Compound; Space group; Method; Result
LiZn2AlSe4; I-42m; MACE-MPA-0 (machine-learned potential); "VRH shear modulus G 23.32 GPa; VRH Young's modulus 60.28 GPa; C11 66.53 GPa; C12 36.44 GPa; C13 40.30 GPa; C33 69.25 GPa"
intermetallic PdCu₄Sn; F4̄3m, #216; PET-OMAD-S (machine-learned potential); "VRH shear modulus G 32.57 GPa; VRH Young's modulus 90.22 GPa; C11 164.4 GPa; C12 113.7 GPa; C44 38.51 GPa; ν (Hill average) 0.385"
intermetallic Mn₂Mg₅Ga; Pbam, #55; PET-OMat-S (machine-learned potential); "VRH shear modulus G 23.71 GPa; VRH Young's modulus 60.14 GPa; ν (Hill average) 0.268; longitudinal acoustic velocity (polycrystalline average) 4.705 km s⁻¹; aggregate shear-wave velocity VS 2.649 km s⁻¹; θD from elastic constants 331.8 K"
CdSiPAs; I2₁2₁2₁, #24; DFT-PBEsol; "VRH shear modulus G 35.83 GPa; VRH Young's modulus 92.65 GPa; ν (Hill average) 0.293; longitudinal acoustic velocity (polycrystalline average) 5.165 km s⁻¹; aggregate shear-wave velocity VS 2.795 km s⁻¹"